Simulation summary

At the WC level, CsCl-type AuZn (uniaxial [111] strain of +1%, laterally clamped) shows a D(E) averaged from about 0.2 eV below to about 0.2 eV above E_F of 0.235 states/eV per atom, a mean magnitude of the group velocity on the Fermi surface of 15.18 10⁵ m/s, a direction-averaged Drude plasma frequency of 9.474 eV, a basal-plane Drude plasma energy ħω_p of 9.465 eV, a Drude ħω_p (c-axis component) of 9.494 eV and a ρ_0λ averaged over transport directions of 8.138 10⁻¹⁶ Ω m². At the r2SCAN+rVV10 level, Th2N2S (P-3m1) shows a ρ of 9.04 g cm⁻³, an E_compound − E_competing phases of -284 meV atom⁻¹ and a cohesive energy of 7.42 eV per atom. In experiments on it, the density is 9.04 g/cm³ (Ce2O2S type, X-ray density, X-ray diffraction). According to r2SCAN+rVV10, Cs2AgCl3 (No. 62) has a ρ of 3.95 g cm⁻³, an E_compound − E_competing phases of 6 meV atom⁻¹ and a cohesive energy of 3.23 eV per atom. At the VASP (PBEsol) level, MoS2, doped with 10^19.8 cm⁻³ Ti, grown at 1100 °C with anion share 0.76 shows an acceptor ionization energy of 0.215 eV, a log10 of the solubility limit in cm⁻³ of 19.72 and a supersaturation Δμ of 0.0410 eV. According to r2SCAN, Mn2Ni4Zn (No. 10) has a max. atomic moment of 3.62 μB, a magnetization of 1.10 T, an absolute value of the spin polarization at E_F of 31 % and an energy gain of the FM state over the most stable alternative spin configuration of -23 meV per magnetic atom. At the LDA level, Bi2Sb2SeTe5 (R3m) (-2.25% biaxial strain in the (0001) plane, other dimensions held) (remark: doubtful: the gap is so narrow that the bands may be crossed or inverted) shows a calculated energy band gap of 0.1 eV. At the r2SCAN level, MgIn2 (Cmmm) shows a volume per atom of 24 Å³/atom. At the PBEsol level, NaCoBeH6 (No. 156) shows a formation enthalpy of -0.2 eV per atom. According to PBEsol, rock-salt ZnO (Fm-3m) has a v_t (polycrystal) of 3.162 km s⁻¹ and a Debye temperature from elastic constants of 495.2 K. Measurements on ZnO (P63mc) find a Debye temperature of 419 K (298 K, from elastic constants, sound velocities). Measurements on ZnO (zincite, P63mc) find a transverse speed of sound of 2.95 km/s. At the r2SCAN level, Li2ZrF6 (No. 15) shows a ρ of 3.98 g cm⁻³, an E_compound − E_competing phases of 37 meV atom⁻¹ and a cohesive energy of 5.22 eV per atom. According to r2SCAN, PbTh2O2 (No. 139) has a ρ of 11.06 g cm⁻³, an E_compound − E_competing phases of 6 meV atom⁻¹, a cohesive energy of 6.78 eV per atom and a DOS(E_F) of 0.12 per eV per atom. According to PET-OMAD-S (machine-learned potential), TaAu3 (No. 225) (remark: doubtful: the cell and its end members may not have kept one structure) has a ΔE_mix vs. Im-3m Ta and Im-3m Au of -59.75 meV atom⁻¹.